DFT results

[HSEsol] Cd4 Mg11 Pb1 Te16 (space group #121), ISPIN = 1: theoretical energy gap = 1.87 eV
[DFT-HSE06] rock-salt GeSe (space group #225): theoretical energy gap = 0.41 eV; vs experimental value: GeSe (orthorhombic, Pnma): band gap = 1.16 eV
[DFT-HSE06] Ag1 Cs1 F6 Sn1 (space group #149): theoretical energy gap = 4.64 eV
[revPBE0+SOC] BaCaAg2As2 (space group P-3m1): theoretical energy gap = 1.04 eV
[DFT-r2SCAN] Eu4 O1 Sb2 (space group #139), +0.8% equibiaxial strain in (001): theoretical energy gap = 0.00 eV
[DFT-HSE06] Ag2 Ge1 Mg1 S4 (space group #82): theoretical energy gap = 2.43 eV
[DFT-PBE] ilmenite FeTiO₃ (space group #148): theoretical energy gap = 0.00 eV
[DFT-HSE06] chalcopyrite AgInSe₂ (space group #122): theoretical energy gap = 0.96 eV; vs experimental value: band gap = 1.24 eV (chalcopyrite, direct)
[DFT-HSE06] Sr3CoRhO6 (space group C2/c): theoretical energy gap = 1.72 eV
[DFT-HSE06] BiAuS2 (space group P3m1): theoretical energy gap = 0.65 eV
[DFT-HSE06] Ni1 Si2 Ti1 V2 (space group #166), (112̄0) facet, t_film = 7.4 Å: theoretical energy gap = 0.00 eV
[GW (G0W0 from r2SCAN)] Al1 Nb1 O4 (space group #18), (010) facet, t_film = 4.9 Å: theoretical energy gap = 5.60 eV
[DD-RSH-CAM with spin-orbit coupling] AgCuAl2O4 (space group P-6m2): theoretical energy gap = 3.10 eV
[HISS] S2 Si1, (010) thin film, thickness ≈ 12 Å: theoretical energy gap = 4.08 eV
[HSE06+D3] Ba2W2N5 (space group C2/m): theoretical energy gap = 0.66 eV
[HSE12] Ga1 Ir3 (space group #65): theoretical energy gap = 0.00 eV
[PBEsol+U] ZnCd2HgS4 (space group P-42m): theoretical energy gap = 0.84 eV
[DFT-r2SCAN] O5 Rb2 Si2 (space group #215): theoretical energy gap = 5.13 eV
[DFT-HSE06] B4 Ga1 Na3 O9 (space group #11): theoretical energy gap = 6.37 eV
[DFT-HSE06] C₁₁H₁₃BrO₃ (space group #5): theoretical energy gap = 5.06 eV
[DFT-HSE06] Bi1 Br1 O2 Sn1 (space group #107): theoretical energy gap = 2.26 eV
[DFT-HSE06] Ga2 In3 P3 Sb2 (space group #44): theoretical energy gap = 0.51 eV
[M06-SX] Mo1 Ru1 Ti1 V1 (space group #216), cell parameters taken from TiVMoCo: theoretical energy gap = 0.00 eV
[DFT-HSE06] Cs2 Li2 Te4 Ti1 (space group #21): theoretical energy gap = 1.98 eV